Calculated properties

CuAlSn2P4 (I-4) by DFT-PBEsol => unit-cell volume 349.5 Å³, number of atoms in the cell 16
HfTi2Bi (P4/mmm) by DFT (r2SCAN) => unit-cell volume (4 atoms) 80.96 Å³
fcc Ir (Fm-3m) by DFT-PBE => volume of the unit cell (4 atoms) 58.06 Å³
Rb4HfBi2S (Pm) by r2SCAN+rVV10 => unit cell volume 330.0 Å³, number of formula units Z 1, volume per atom 41.25 Å³
VCo3S4 (P-43m) by DFT-PBEsol => cell volume 128.5 Å³, number of formula units Z 1
gamma-Mg2GeO4 by SCAN (remark: doubtful: the pseudopotential, basis or grid may have caused an error) => conventional cell volume 560.2 Å³, number of formula units Z 8
InP (Pa-3) by CHGNet 0.3.0 (machine-learned potential) => unit cell volume (16 atoms) 383.5 Å³, volume per atom 23.97 Å³
CdZn2S3 (I-4m2) by vdW-DF-cx => volume of the unit cell (Z = 2) 260.7 Å³
Al4P3Sb (Amm2) by PET-OMAD-S (machine-learned potential) => unit-cell volume 358.1 Å³, number of formula units Z 2
Cs2PdI2Br4 (Imm2) by r2SCAN+rVV10 => cell volume 635.0 Å³, number of atoms in the cell 18
anatase-type TaNO by PET-MAD-S 1.6+D3(BJ) (machine-learned potential) => cell volume V (12 atoms) 154.1 Å³, volume per atom 12.84 Å³
Ge3Si3N8 (Pm) by DFT-PBEsol => unit-cell volume 161.7 Å³, number of formula units Z 1